We ran PBEsol on NiAs-type magnesium telluride ([1-100]–[11-20] shear strain: +1.5%) and found that its wavenumber of the lowest-lying optical phonon at the Brillouin zone centre (negative if imaginary) is 93.80 cm-1, its mean electronic dielectric constant ε<sub>∞</sub> is 9.043 and its directionally averaged long-wavelength refractive index is 3.007.